Simulation summary

RhPd2As6(100) surface in P21/c; r2SCAN (remark: on the first side of (100), S next to Pd, H to As); barrier to splitting adsorbed H2S in r2SCAN: 0.34 eV; energy of H2S's fragments side by side in r2SCAN: -0.34 eV; transition-state energy for splitting H2S in r2SCAN: -0.17 eV